{"compound": "tetragonal CaMn2Si2", "space_group": "I4/mmm", "method": "PBE", "total magnetic moment [μB per formula unit]": 0.00}